Computed values

At the r²SCAN+U level, the thallium calcium chromium fluoride TlCaCrF6 (space group Imma) shows a mean Bader charge (Tl) of 0.91 e, a mean Bader charge (Ca) of 1.70 e, a mean Bader charge (Cr) of 2.05 e and a mean Bader charge (F) of -0.78 e.

At the r²SCAN + spin-orbit coupling level, CB electrons in scheelite-type silver periodate (remark: The undoped crystal's own electrons and holes change the coefficient by 10 μV/K or more up to 10¹⁹ per cm³ at 600 K and up to 10¹⁹ at 900 K, and the second set's often at heavier doping and lower temperature too. Those values hang on the gap, and on giving electrons and holes the same relaxation time. r2SCAN usually makes a gap too narrow. HSE06 gives these bands a gap of 1.62 eV) shows a Seebeck coefficient at 600 K (doping 1e+18 per cm³) of -294 μV/K, a Seebeck coefficient at 600 K (doping 1e+19 per cm³) of -248 μV/K and a Seebeck coefficient at 600 K (doping 1e+20 per cm³) of -100 μV/K.

According to r²SCAN+U, F7Fe4O (space group Cm) has a field gradient Vzz (O) of -3.67 ×10²¹ V/m², a field gradient's asymmetry (O) of 0.14, a quadrupole coupling size (O) of 2.27 MHz and a highest NQR line (O) of 0.679 MHz.

According to r²SCAN+rVV10 shifted to the HSE06 gap, the barium yttrium tantalum sulfide Ba2YTaS6 (space group Fm-3m) has a direct absorption at 589 nm of 16 per μm and an efficiency of an ideal solar cell 0.5 μm thick by direct absorption of 21.0 %.